First-principles data

| Compound | Space group | Case | Functional | Remark | Result |
|---|---|---|---|---|---|
| (110)-oriented CoMnO4 surface | Imma, No. 74 | 6.0 Å slab | DFT (PBEsol) | doubtful | DOS within ~0.2 eV of EF 0.449 states/eV per atom; degree of spin polarisation around EF 68.78 %; largest on-site spin moment 2.390 Bohr magnetons |
| Ag2Ga2S3Te | C2, No. 5 | point defect V_S, crystallographic site 4c, frac. coords. [0.25, 0.71, 0.7] | DD-RSH-CAM | further charges may be stable | E(2+/0) - E_VBM 1.00 eV; E_CBM - E(2+/0) 1.33 eV; acceptor ionization energy (0/-) 1.85 eV; E_CBM - E(0/-) 0.47 eV; E(-/2-) - E_VBM 2.24 eV; E_CBM - E(-/2-) 0.08 eV |
| Br2GeSc2 | R-3m, No. 166 | at T = 600 K | r2SCAN+rVV10 | - | frequency ω at which the normalized cumulative κL reaches 50% 59 cm⁻¹; frequency ω at which the normalized cumulative κL reaches 90% 123 cm⁻¹ |
| SnSrZn | P63/mmc, No. 194 | - | PBEsol + SOC | - | TCR at room temperature 0.34 % per K; resistivity ρ at T = 77 K 15 μΩ·cm; current-weighted carrier mean free path ℓ (300 K) 22 nm; τ_Drude (300 K) 25 fs; κe (Wiedemann–Franz, 300 K) 10 W/m·K; plasma frequency 1.6 eV |
| Cd2MgTe4Zn | P1, No. 1 | point defect In_Mg, 1 out of 4 | PET-OMat-S+D3(BJ) (machine-learned potential) | - | substitution energy E_sub 1.44 eV |
| CV2Zn | R3m, No. 160 | - | r2SCAN meta-GGA | - | unscreened intraband plasma energy 2.08 eV; lowest plasmon energy 13.52 eV; solar absorptance αs (opaque) 45 %; luminous transmittance T_lum for a 10 nm thin film 21 %; spectral extent of optical hyperbolicity 0.00 eV; average imaginary part of the interband relative permittivity (800–2500 nm) 38 |
| AgCa2Pd4Sb3 | P-4m2, No. 115 | - | DFT (PBEsol) | without LO-TO splitting | highest phonon wavenumber at q = 0 (without LO–TO splitting) 224 cm⁻¹ |
| 4H-ZnSe | P63mc | electrons | HSE06 + SOC | - | Seebeck coefficient at 600 K and a carrier concentration of 1e+18 cm⁻³ -330 μV/K; Seebeck coefficient at 600 K and a carrier concentration of 1e+19 cm⁻³ -150 μV/K; Seebeck coefficient at 600 K and a carrier concentration of 1e+20 cm⁻³ -45 μV/K |
| F4FeMn | Pnc2, No. 30 | - | r2SCAN+U | - | mean Mn spin moment together with the spin it induces in its surroundings 5 Bohr magnetons; mean Fe spin moment together with the spin it induces in its surroundings 4 Bohr magnetons |
| C2H10N2O6P2Zn2 | P21/c, No. 14 | point defect V_P | HSE06 hybrid DFT | - | E(-/2-) - E_VBM 4.05 eV; E_CBM - E(-/2-) 3.04 eV; E(2-/3-) - E_VBM 4.89 eV; E_CBM - E(2-/3-) 2.20 eV |
| MgSiAs2(110)/AgGaSe2(110), fit 2 | - | - | r2SCAN+rVV10 | this method missed its lab check | valence-band edge of MgSiAs2 above that of AgGaSe2 0.07 eV; conduction-band edge of MgSiAs2 above that of AgGaSe2 0.70 eV |
| ScSi2Y2 | P4/mbm, No. 127 | - | r2SCAN meta-GGA | - | formation energy from the elements -0.83 eV/atom |